{"compound": "Ta2VMoS8", "space_group": "Pmm2", "method": "r2SCAN+D3(BJ)", "volume of the conventional unit cell (12 atoms) [Å³]": 222.7, "volume per atom [Å³]": 18.56}
{"compound": "ReTi2", "space_group": "I4/mmm", "method": "DFT-PBEsol", "cell volume V [Å³]": 92.76, "number of formula units Z": 2, "volume per atom [Å³]": 15.46}